Computed values

crystal; symmetry; case; functional; remark; result
Cu2HgSiTe3Se; Cm; electron carriers; r2SCAN + spin-orbit coupling; The undoped crystal's own electrons and holes change the coefficient by 10 μV/K or more up to 10¹⁸ per cm³ at 300 K, up to 10¹⁹ at 600 K and up to 10¹⁹ at 900 K, and the second set's often at heavier doping and lower temperature too. Those values hang on the gap, and on giving electrons and holes the same relaxation time. r2SCAN usually makes a gap too narrow. HSE06 gives these bands a gap of 0.59 eV; "largest ratio of power factor to scattering time at 300 K 2.8 ×10¹⁰ W/(m K² s); largest ratio of power factor to scattering time at 600 K 11 ×10¹⁰ W/(m K² s); largest ratio of power factor to scattering time at 900 K 22 ×10¹⁰ W/(m K² s)"
ScNiSi3; Cmmm; -; DFT (r2SCAN); -; "intraband plasma frequency Ω_p 4.2 eV; ⟨v_F²⟩^(1/2) 0.65 ×10⁶ m/s; density of states at the Fermi level for both spins 0.24 per eV per atom; electron-phonon coupling strength 0.44; transport electron-phonon coupling constant 0.42; median phonon energy weighted by α_tr²F(ω)/ω 22 meV"
LaZrBi; P4/nmm; -; PET-MAD-S 1.6 (machine-learned potential); -; cell volume per atom 29.2 Å3/atom
Pd8SiSb2; C2/m; -; DFT (r2SCAN); -; DOS at E_F with SOC 0.29 per eV per atom